DFT results

When AuCuPd2 (space group P4/mmm) is calculated with r2SCAN meta-GGA, the reflectivity at 450 nm is 55 %, the reflectivity at 550 nm is 60 %, the reflectivity at 633 nm is 64 % and the reflectivity at 650 nm is 64 %.

We ran r2SCAN + spin-orbit coupling on CrNbO4 (space group C2/m) and found that its Cr orbital moment for magnetization along the b axis is -0.029 μB.

When substitutional Nb on the Ti site (NbTi) in Zn2IrTi (space group F-43m) (1 in 8) is calculated with r2SCAN meta-GGA, the DOS near EF (about ±0.4 eV) is 0.603 states/eV per atom.

When Pt(111)/SrMoO4(001) (scheelite type) is calculated with r2SCAN+rVV10 with HSE06 band edges, the n-type SBH is 1.55 eV.

We ran r2SCAN+rVV10 on C14H15Br2NO (space group P-1) and found that its effective mass of electrons is 4.60 m₀.

We ran r2SCAN+rVV10 on SrGeSe2 (space group Pmc2_1) (at 600 K) and found that its median MFP of heat-carrying phonons is 5.9 nm, its median phonon group velocity (heat-carrying modes) is 1.9 km/s and its median lifetime of heat-carrying phonons is 3.1 ps.

When IrNi3Ca2As4 (space group P-4m2) is calculated with r2SCAN meta-GGA, the ωp is 3.76 eV, the rms Fermi velocity ⟨v_F²⟩^(1/2) is 4.10 ×10⁵ m/s, the ρ0λ product is 17.0 ×10⁻¹⁶ Ω m², the lowest Drude plasma frequency is 3.33 eV, the max. plasma freq. is 3.96 eV and the ρλ product along the best axis is 15.3 ×10⁻¹⁶ Ω m².

When C8H20AuClN4O2 (space group C2/c) is calculated with r2SCAN+rVV10, the energy above hull (E_hull) is 162 meV atom⁻¹, the cohesive energy (E_coh) is 4.13 eV atom⁻¹, the mass density is 2.29 g cm⁻³ and the ΔHf (incl. SOC) is -0.285 eV atom⁻¹.

When C12H11N3OS (space group P-1) is calculated with r2SCAN+rVV10, the average Bader volume of C is 9.8 Å^3, the average Bader volume of H is 5.8 Å^3, the average Bader volume of O is 17.0 Å^3, the average Bader volume of N is 14.2 Å^3 and the average Bader volume of S is 24.2 Å^3.

We ran r2SCAN meta-GGA on Nb8Pd (space group I4/mmm) and found that its principal EFG component Vzz at the Pd site is 8.40 ×10²¹ V/m², its Pd quadrupolar asymmetry parameter ηQ is 0.00, its magnitude of the Pd quadrupole coupling constant is 134 MHz and its max. NQR freq. (Pd) is 40.2 MHz.

When the (001) surface of HfPt2Cu (space group Pmmn) (9.6 Å film) is calculated with DFT (PBEsol), the vacuum work function is 5.00 eV.

We ran r2SCAN+rVV10 on SnGaZnSb3 (space group Imm2) and found that its principal EFG component Vzz at the Zn site is -1.80 ×10²¹ V/m², its Zn quadrupolar asymmetry parameter ηQ is 0.33, its magnitude of the Zn quadrupole coupling constant is 5.32 MHz, its max. NQR freq. (Zn) is 1.56 MHz, its principal EFG component Vzz at the Ga site is -4.87 ×10²¹ V/m² and its Ga quadrupolar asymmetry parameter ηQ is 0.46.

We ran r2SCAN with HSE06 band edges on substitutional Ce on the Ga site (CeGa) in beta-Ga2Se3 (space group Cc) (site 4a at 0.03 0.25 0.5) and found that its charge-state transition level (0/+) referenced to the VBM is 0.49 eV and its charge-state transition level (0/+) under the CBM is 1.62 eV.

When Al5Cu5Ba2 (space group Amm2) is calculated with r2SCAN meta-GGA, the stiffness matrix element C11 is 135 GPa, the stiffness matrix element C12 is 34.4 GPa, the stiffness matrix element C13 is 57.1 GPa, the stiffness matrix element C22 is 127 GPa, the stiffness matrix element C23 is 44.2 GPa and the stiffness matrix element C33 is 102 GPa.

When Ag2BaSiSe2S2 (space group C2) is calculated with r2SCAN+rVV10, the bulk modulus B is 47 GPa.

We ran r2SCAN + spin-orbit coupling on MoSb2O6 (space group P-1) and found that its undoped Seebeck coefficient α at 900 K (scattering rate ∝ DOS) is -721 μV/K.